1. 1T-SiTe2: r2SCAN+D4 unit cell volume (3 atoms) 84.30 Å³
2. ZrSc3N4 in Pm-3m: r2SCAN unit cell volume (Z = 1) 92.11 Å³, volume per atom 11.51 Å³
3. orthorhombic TaWRu in Amm2, no. 38: r2SCAN unit cell volume 190.8 Å³, number of formula units Z 4
4. IrPtGe in F-43m: r2SCAN unit cell volume (Z = 4) 191.9 Å³, volume per atom 15.99 Å³
5. orthorhombic Y3CoSn2 in Pnma, no. 62: r2SCAN unit cell volume (Z = 4) 612.5 Å³, volume per atom 25.52 Å³
6. YSc2In2N5 in Imm2: PBEsol unit cell volume 247.0 Å³, number of formula units Z 2, volume per atom 12.35 Å³
7. Ba2PuTcO6 in Fm-3m: r2SCAN+U unit cell volume (40 atoms) 602.4 Å³
8. Sc2RuAg2 in I4/mmm: N12 unit cell volume (10 atoms) 174.3 Å³
9. monoclinic TiO2 in C2/c, no. 15: PBE unit cell volume (48 atoms) 805.5 Å³
10. N-phase NaNbO3: PBEsol unit cell volume (hexagonal axes) 357.9 Å³, number of atoms in the cell 30
11. AlGaAs2 in Pmn21: PBEsol unit cell volume (8 atoms) 183.9 Å³, volume per atom 22.99 Å³
12. Cd3Be2Se4Te in R3m: PET-OMAD-S+D3(BJ) (machine-learned potential) unit cell volume (hexagonal axes) 708.8 Å³, number of formula units Z 3, volume per atom 23.63 Å³
13. tetragonal MgZnHg2Te4 in I-42m, no. 121: r2SCAN unit cell volume 531.4 Å³, number of formula units Z 2
14. tetragonal Sc3RhGa2 in P4/mmm, no. 123: r2SCAN unit cell volume (6 atoms) 107.7 Å³
15. orthorhombic In4GaPSb4 in Imm2, no. 44: LDA unit cell volume 618.1 Å³, number of formula units Z 2
16. Sn2Si2CGe3 in Cmm2: PET-OMAD-S (machine-learned potential) unit cell volume (Z = 2) 338.2 Å³, volume per atom 21.14 Å³
17. vacancy-ordered double perovskite Rb2ZrCl6 in Fm-3m: r2SCAN+rVV10 unit cell volume 1016 Å³, number of atoms in the cell 36
18. orthorhombic MgSi2O5 in Cmcm, no. 63: r2SCAN unit cell volume (32 atoms) 302.9 Å³
19. rhombohedral GaSCl in R3m, no. 160: rev-vdW-DF2 unit cell volume (hexagonal axes) 210.6 Å³, number of atoms in the cell 9
20. trigonal InGaS2 in P3m1, no. 156: PBE+D3(BJ) unit cell volume 189.4 Å³, number of formula units Z 2, volume per atom 23.68 Å³
21. monoclinic LiY2AgS4 in P2/m, no. 10: r2SCAN unit cell volume (8 atoms) 168.4 Å³, volume per atom 21.05 Å³
22. triclinic W3Se2S14 in P1, no. 1: r2SCAN+D4 unit cell volume (19 atoms) 441.9 Å³
23. rhombohedral GaLuO3 in R-3, no. 148: SevenNet-0 (machine-learned potential) unit cell volume (hexagonal axes) 354.2 Å³, number of formula units Z 6
24. ZnSb2O6 in P42/mnm: r2SCAN unit cell volume 203.8 Å³, number of formula units Z 2